Computed values

Formula, Space group, Functional, Result
SnPdPr, No. 189, DFT-r2SCAN, volume of the conventional unit cell (9 atoms) 211.0 Å³; volume per atom 23.45 Å³
C₄₂F₂₈, No. 2, r2SCAN+rVV10, unit-cell volume 822.1 Å³; number of atoms in the cell 70
Sr3VO4, Pm-3m, revPBE, unit cell volume (8 atoms) 129.9 Å³
Zn₃Mg₃Ni₄Sr₂, No. 191, PET-OMat-S (machine-learned potential), volume of the conventional unit cell (12 atoms) 226.3 Å³
CuLa₂CaSr, No. 123, DFT-r2SCAN, conventional cell volume 194.9 Å³; number of atoms in the cell 5; volume per atom 38.97 Å³
Zn₃CdS₃Se, No. 160, DFT-HSE06, "volume of the conventional unit cell (hexagonal axes, 24 atoms) 529.9 Å³; volume per atom 22.08 Å³"
Ga₂Te₃, No. 9, PET-OMAD-S (machine-learned potential), conventional cell volume 610.1 Å³; number of formula units Z 4
SnGe₅, No. 44, DFT-PBEsol, conventional cell volume 296.7 Å³; number of formula units Z 2